First-principles data

With HSEsol, we obtain for tetragonal rutile vanadium dioxide a magnetic moment of 1.00 μB per formula unit.
Calculations on triclinic NaP2ON3 (P1) with HSE yield a net moment m per formula unit of 0.00 Bohr magnetons.
With r2SCAN+rVV10, we obtain for monoclinic KBaBi(BO3)2 (C2/m) a net moment m per formula unit of 0.00 Bohr magnetons.
Calculations on tetragonal KGaSi2Te6 (I4/mcm) with GGA-PBEsol yield a total spin moment of 0.00 μB/formula unit.
Calculations on rhombohedral PbGeF6 (R-3) with r²SCAN yield a magnetic moment of 0.00 μB per formula unit.
With r2SCAN+D4, we obtain for cinnabar-type mercuric selenide (P3_221) a total magnetic moment per formula unit of 0.00 μB.
With r²SCAN, we obtain for SrNi2HfO6 (R-3c) (remark: another spin order may be lower) a magnetic moment per formula unit of 2.0 μB.
With r²SCAN, we obtain for cubic MnNi7 (Fm-3m) a net magnetic moment of 8.61 μB/formula unit.
With r²SCAN, we obtain for trigonal Ru3Co2Ni (P3m1) (remark: another spin order may be lower) a net moment per formula unit of 4.29 μB.
Calculations on monoclinic V3RuRh6 (P2_1/m) with r²SCAN yield a total spin moment of 1.56 μB per formula unit.
With HSEsol, we obtain for monoclinic SrGe2VO6 (C2/c) a magnetic moment per formula unit of 0.00 μB.
With r2SCAN+U, we obtain for monoclinic Sr2RhPuO6 (P2_1/c) a net moment of 3.0 μB/formula unit.
Calculations on Na3Fe2F7 (I4/mmm) with PBE+U yield a total spin moment of 0.00 μB per formula unit.
Calculations on monoclinic Cs3La2CeS6 (C2/m) with r2SCAN+rVV10 yield a magnetic moment of 1.00 μB per formula unit.
Calculations on tetragonal Mg2SeS (I-42d) with r²SCAN yield a total magnetic moment of 0.00 μB per formula unit.
With r2SCAN+rVV10, we obtain for MnSi2Bi (P4/mmm) (remark: the magnetic order is undecided) a magnetic moment of 0.13 μB per formula unit.
With r²SCAN, we obtain for RuNbO4 (I41md) (remark: the magnetic order is undecided) a magnetic moment of 1.00 μB/formula unit.
Calculations on Hf4Fe3Rh (P4/mmm) with HSE12s (remark: another spin order may be lower) yield a magnetic moment per formula unit of 5.96 μB.
Calculations on tetragonal CrTiTaO6 (P4_2nm) with r²SCAN yield a total spin moment of 0.00 μB per formula unit.
With MS2, we obtain for Fe2Ga (Cmmm) a magnetic moment of 0.00 μB per formula unit.
Calculations on Au2BrF (Cmm2) with optB86b-vdW yield a magnetic moment per formula unit of 0.00 μB.
With optPBE-vdW, we obtain for orthorhombic CoNi11Zn4C2 (Fmmm) (remark: another spin order may be lower) a net moment of 1.25 μB/formula unit.
Calculations on Be2SeS (P3m1) with HSE yield a magnetic moment per formula unit of 0.00 μB.
With HSE, we obtain for orthorhombic Ni2Cu (Immm) a net magnetic moment of 1.76 μB/formula unit.
Calculations on orthorhombic ThSCl (Pmmn) with r²SCAN yield a total magnetic moment of 0.00 μB per formula unit.
Calculations on rhombohedral BiRuFe2O6 (R3) with PW91 (remark: another spin order may be lower) yield a magnetic moment of 0.99 μB/formula unit.
Calculations on cubic Ba2ErPO6 (Fm-3m) with sX-LDA (remark: another spin order may be lower) yield a net moment per formula unit of 3.0 μB.
With r²SCAN, we obtain for tetragonal LiNb2Pd (P4/nmm) a net moment of 0.00 μB/formula unit.
Calculations on trigonal SrTc2O6 (P-31m) with r²SCAN (remark: the magnetic order is undecided) yield a net moment m per formula unit of 0.00 Bohr magnetons.
Calculations on orthorhombic InCrO3 (Pna2_1) with GGA-PBE (remark: another spin order may be lower) yield a net magnetic moment of 3.0 μB per formula unit.
With HSE, we obtain for CaW2O7 (P312) a total magnetic moment of 0.00 μB per formula unit.
With r²SCAN, we obtain for monoclinic Nd2PdPtO5 (P2/m) (remark: 4f moments left out) a total magnetic moment of 0.00 μB/formula unit.